First-principles data

formula & symmetry & functional & result \\
\hline
CaLa3Te2Zn4 & R-3m & r2SCAN & unit-cell volume (hexagonal axes, 30 atoms) 824.7 Å³; volume per atom 27.49 Å³ \\
As3PTa2 & Cm & PBEsol & unit-cell volume 206.0 Å³; number of formula units Z 2; volume per atom 17.17 Å³ \\